Ce2CuS4 (P21/m, monoclinic) by r2SCAN meta-GGA → energy above hull 34 meV/atom, cohesive energy 5.18 eV/atom, states at Fermi level 0.49 per eV per atom, unenhanced Sommerfeld coefficient 8.05 mJ/(mol K²), density 5.25 g/cm³
Cu2O (C2/m, monoclinic) by a learned potential, quasi-harmonic to first order, at constant pressure, without any electrons' part, on a structure that the potential relaxed and DFT didn't → heat capacity at constant pressure at 300 K by a learned potential 62.4 J/(mol K) [experiment: Cu2O (cuprite, Pn-3m): heat capacity 63.64 J/(mol K) (298 K)]
CaAl2SiN4 (I-42m) by r²SCAN, harmonic → ratio of the lowest phonon gap's upper edge to its lower (1 if there is no gap) by r2SCAN 1.1, zero-point energy by r2SCAN 91.6 meV per atom, vibrational entropy at 298 K by r2SCAN 96.8 J/(mol K)
RbB6 (Pm-3m) by r²SCAN, harmonic, at constant volume → harmonic heat capacity at 298 K by r2SCAN 102.9 J/(mol K)
Zr3TaNi2 (Fmm2, orthorhombic) by PBEsol+DMFT → electronic heat capacity coefficient γ 12.762 mJ/(mol K²)
Hf3PdSb7 (Pnma, orthorhombic) by r2SCAN meta-GGA → energy above hull 5 meV/atom, cohesive energy 4.20 eV/atom, states at Fermi level 0.29 per eV per atom, unenhanced Sommerfeld coefficient 7.5 mJ/(mol K²), density 9.73 g/cm³, formation energy with spin-orbit coupling -0.471 eV/atom
amorphous Zr0.61Nb0.39O2.195 by r²SCAN+rVV10 (remark: a learned potential made the glass) → vibrational entropy at 300 K 2.25 k_B per atom, zero-point energy 70.2 meV/atom
Mg6PdIn (P4/mmm) by r2SCAN meta-GGA → energy above hull 45 meV/atom, cohesive energy 2.32 eV/atom, states at Fermi level 0.30 per eV per atom, unenhanced Sommerfeld coefficient 5.60 mJ/(mol K²), density 3.80 g/cm³
Sc8P3Te3S (R-3m, rhombohedral) by r2SCAN meta-GGA → energy above hull 81 meV/atom, cohesive energy 4.97 eV/atom, states at Fermi level 0.47 per eV per atom, unenhanced Sommerfeld coefficient 16.7 mJ/(mol K²), density 4.28 g/cm³, formation energy with spin-orbit coupling -1.491 eV/atom
Sc4RhPd2Au (R-3m, rhombohedral) by r2SCAN meta-GGA → energy above hull 14 meV/atom, cohesive energy 5.07 eV/atom, states at Fermi level 0.59 per eV per atom, unenhanced Sommerfeld coefficient 11.20 mJ/(mol K²), density 8.01 g/cm³, formation energy with spin-orbit coupling -0.930 eV/atom
MgZnAlO2(BO3) (Pbam, orthorhombic) by r²SCAN, quasi-harmonic to first order, at constant pressure, with the electrons' part, if any → heat capacity at constant pressure at 300 K by r2SCAN 150.3 J/(mol K)
Ti2Fe2C (Fd-3m), double counting: fixed, bands: pbesol, kelvin: 600 by PBEsol+DMFT at 600 K with a fixed double counting → magnetic ions' share of the states at the poorer edge of the gap by DMFT, taken as 0 if there is no gap or a wide band sets it 0.00 %, electronic heat capacity coefficient by DMFT 34.0 mJ/(mol K²)
CrTeS (F-43m, cubic) by r2SCAN meta-GGA → vibrational entropy (50 K) 16.2 J/(mol K), vibrational entropy (100 K) 39.3 J/(mol K), vibrational entropy (200 K) 76.8 J/(mol K), vibrational entropy (298 K) 103.2 J/(mol K), vibrational entropy (600 K) 153.0 J/(mol K), vibrational entropy (1000 K) 190.8 J/(mol K)
FeGa2Al6 (P-62m, hexagonal) by r²SCAN, harmonic, at constant volume → harmonic heat capacity at 298 K by r2SCAN 203.4 J/(mol K)
Pb2HgO2I2 (C2/m) by r²SCAN+rVV10 → vibrational entropy (50 K) 67.9 J/(mol K), vibrational entropy (100 K) 142.1 J/(mol K), vibrational entropy (200 K) 238.0 J/(mol K), vibrational entropy (298 K) 300.3 J/(mol K), vibrational entropy (600 K) 417.2 J/(mol K), vibrational entropy (1000 K) 505.4 J/(mol K)
Zr3Cu2Zn4 (Cccm, orthorhombic) by r2SCAN meta-GGA → energy above hull 65 meV/atom, cohesive energy 3.67 eV/atom, states at Fermi level 0.73 per eV per atom, unenhanced Sommerfeld coefficient 15.57 mJ/(mol K²), density 7.42 g/cm³